Simulation summary

[DFT (r2SCAN)] TiVCoAl [F-43m]: 11 component of the elastic stiffness tensor in Voigt notation = 272 GPa, 12 component of the elastic stiffness tensor in Voigt notation = 95.2 GPa, 44 component of the elastic stiffness tensor in Voigt notation = 116 GPa